When CoFr$_2$SiO$_4$ (Cmc2$_1$) is calculated with r²SCAN+U, the average electron effective mass is 0.39 mₑ.

We ran r²SCAN+rVV10 on SmPm$_2$Cs$_3$Te$_6$ (C2/m) (remark: 4f levels left out) and found that its E$_{hull}$ is 0.0 meV per atom, its density is 5.49 g/cm^3 and its energy of formation including the spin-orbit interaction is -1.670 eV/atom.

We ran GGA-PBEsol on Mo$_2$WNb (Fm$\bar{3}$m) (remark: without LO-TO splitting) and found that its ω$_{max}$(Γ) is 251 cm-1.

When barium replacing potassium (BaK) in RhKCs$_2$Cl$_6$ (Fm$\bar{3}$m) (substitution level 1/4) is calculated with GGA-PBEsol, the net magnetic moment of the simulation cell (spin only) is 1 Bohr magnetons and the maximum local spin moment is 0.208 Bohr magnetons.

We ran vdW-DF-cx on SnSb2Te4 (R-3m) and found that its isolated-layer ionization energy IE (work function if metallic) is 4.924 eV, its total magnetic moment per area of an isolated single layer is 0 μB per nm², its calculated monolayer E$_g$,dir − E$_g$ is 0.11 eV and its calculated bandgap difference ΔE$_g$ (isolated layer minus bulk crystal) is 0.61 eV.

We ran r²SCAN on MnPdO4 (I41md) and found that its largest atom-resolved magnetic moment is 2.38 Bohr magnetons, its saturation magnetization is 0.00 T and its min(E$_{non}$-FM) − E$_{FM}$ is -36 meV per magnetic atom.

We ran TPSS on Al$_3$Rh$_2$Mn (P4/mmm) and found that its magnetic moment per atom is 0.38 μB per atom.

When the Pd$_5$As (11$\bar{1}$) surface (C2/m) (Pd termination above Pd and Pd) is calculated with r²SCAN, the E$_{vac}$ − E$_F$ is 4.60 eV.

We ran r²SCAN on ZnCuIr$_2$Sc$_4$ (R$\bar{3}$m) and found that its E$_{form}$ is -0.76 eV/atom.

We ran r²SCAN on Y$_3$PS$_3$ (R3c) and found that its bulk modulus is 72 GPa.

We ran r²SCAN+rVV10 on CoPt3Bi8 (P2/m) and found that its absorptive part of the interband relative permittivity at 3 eV is 17 and its absorptive part of the interband relative permittivity at 5 eV is 6.4.

When Al$_3$Pd$_2$La$_5$ (Cmcm) is calculated with r²SCAN, the unscreened plasma frequency is 1.73 eV, the root-mean-square Fermi velocity is 2.02 ×10⁵ m/s, the bulk resistivity × electron mean free path is 35.9 ×10⁻¹⁶ Ω m², the minimum plasma frequency is 1.57 eV, the ω$_p$,max is 1.90 eV and the figure of merit ρλ along the optimal transport axis is 30.9 ×10⁻¹⁶ Ω m².